Simulation summary

Q: What does DFT (r2SCAN) give for BeCd3S4 (I-42m)?
A: The mean atomic volume is 22.1 Å³ per atom.

Task: estimate the PET-OMat-S (machine-learned potential) result for Ga2AlAsSb2 (I-4m2) (-2% uniaxial strain along [110]).
Answer: lowest Γ-point phonon frequency excluding acoustic modes (imaginary reported as negative) 29.68 1/cm

Task: estimate the DFT (r2SCAN) result for Cs4PbMg3F12 (R-3m, no. 166).
Answer: basal-plane hole effective mass 3.8 m0

Q: What does MACE-MPA-0 (machine-learned potential) give for BaCaNi2Si2 (P4mm, no. 99)?
A: The lowest Γ-point phonon frequency excluding acoustic modes (imaginary reported as negative) is 60.29 1/cm.

Q: What does BEEF-vdW give for a W-on-Zr substitution (W_Zr) (site 1 of 3) in Zr5Ti3N8 (P4/mmm, no. 123) (20% W doping)?
A: The electronic density of states near the Fermi level (within about 0.4 eV) is 0.428 states/eV per atom.

Task: estimate the r2SCAN with spin–orbit coupling result for conduction electrons in Ba2Ca2BiPO (I4mm, no. 107) (remark: The undoped crystal's own electrons and holes change the coefficient by 10 μV/K or more up to 10¹⁸ per cm³ at 300 K, up to 10¹⁹ at 600 K and up to 10¹⁹ at 900 K, and the second set's often at heavier doping and lower temperature too. Those values hang on the gap, and on giving electrons and holes the same relaxation time. r2SCAN usually makes a gap too narrow. HSE06 gives these bands a gap of 0.37 eV).
Answer: maximum S²σ/τ at 300 K 2.5 ×10¹⁰ W/(m K² s), maximum S²σ/τ at 600 K 7.0 ×10¹⁰ W/(m K² s) and maximum S²σ/τ at 900 K 12 ×10¹⁰ W/(m K² s)

Task: estimate the r2SCAN+rVV10 result for Ba4As2O (P2_1/m, no. 11).
Answer: shear elastic modulus 13.7 GPa, Young's modulus (Y) 35.1 GPa, ν 0.28, density 4.97 g/cm3, bulk modulus under hydrostatic loading 24.5 GPa and universal anisotropy index (5G_V/GR + KV/KR − 6) 3.0

Q: What does r2SCAN+rVV10 with HSE06 band edges give for a Cr-on-In substitution (Cr_In) in Ba2InSbSe5 (Cmc2_1, no. 36) (growth conditions most conducive to defect formation) (remark: further charges may be stable; By its imaginary polar vibration the perfect crystal would distort at 0 K, and these numbers are for the undistorted form)?
A: The defect formation energy at the valence band maximum (q = +3) is 1.04 eV, the defect formation energy at the valence band maximum (q = +2) is 0.60 eV, the defect formation energy at the valence band maximum (q = +1) is 0.51 eV, the defect formation energy at the valence band maximum (q = 0) is 1.00 eV, the defect formation energy at the valence band maximum (q = -1) is 1.71 eV and the defect formation energy at the valence band maximum (q = -2) is 3.00 eV.

Task: estimate the r2SCAN+rVV10 result for a-AlSiOxNy (Al:Si = 89:11, O:N = 55:45) (remark: a learned potential made the glass).
Answer: density 3.126 g/cm3, Young's modulus (Y) 198.931 GPa, mean coordination of the cations 4.218, average bond length 1.830 Å and formation energy relative to the pure elements -2.295 eV atom⁻¹

Q: What does r2SCAN+rVV10 give for Ga4Sb3As(1 1 0) (I-42m, no. 121) (top layer Ga2SbAs, then Ga, from the bulk band edges)?
A: The surface ionization potential is 4.72 eV.

Q: What does hybrid DFT (HSE06) give for the Si–F complex (Si_Zr–F_i) in monoclinic ZrO2 (remark: Si_Zr–F_i can rearrange into a lower defect; the host may rearrange around Si_Zr–F_i(+2); F_i(+1) can rearrange into a lower defect; F_i can rearrange into a lower defect)?
A: The Eb for Fermi level at the host's own trapped hole's level (> 0 is attractive) is 0.41 eV.

Task: estimate the DFT (r2SCAN) result for Sc3Ru2Pd (P4/mmm).
Answer: a-axis plasma energy 4.7 eV and plasma energy along the c axis 5.0 eV